First-principles data

When hexagonal BaNi₉P₅ in P6₃/mmc is calculated with r²SCAN, the maximum phonon frequency ω_max at the Gamma point (no NAC) is 479 1/cm, the frequency of the lowest-lying optical mode is 82 1/cm and the ν(Ba) for oscillation in unison with its own images is 102 1/cm.

We ran r²SCAN on Sr3AlSbO7 in I4mm (remark: without LO-TO splitting) and found that its highest Γ-point phonon frequency is 815 1/cm.

We ran r2SCAN+rVV10 on monoclinic La₆As₂TeSe₃ in C2/m and found that its volume-normalised absorption cross-section of a small spherical particle in water over 400–700 nm is 11 μm²/μm³ and its volume-normalised absorption cross-section of a small spherical particle in water over 700–1350 nm is 26 μm²/μm³.

We ran HSE on monoclinic PbSnSSe in Pm and found that its computed band gap is 1.03 eV.

We ran r2SCAN and r2SCAN+rVV10 on ZnInAsTe in R3m and found that its low-frequency dielectric constant is 12.9.

We ran HISS on monoclinic MnVSe₄ in P2/m and found that its computed band gap is 0.00 eV.

We ran r²SCAN on Gadox (Gd₂O₂S) and found that its ratio of bulk to shear moduli (K/G) is 1.84, its speed of sound (longitudinal) is 5.33 km/s, its shear-wave speed cs is 2.99 km/s, its average acoustic velocity is 3.33 km/s, its T_Debye is 385 K and its minimum lattice thermal conductivity is 0.95 W/mK.

We ran r²SCAN on monoclinic Tl₂TiCl₂F₄ in C2/m and found that its E_hull is 29 meV/atom, its cohesion energy is 4.19 eV/atom, its ρ is 5.45 g/cm3 and its formation energy with SOC is -2.484 eV/atom.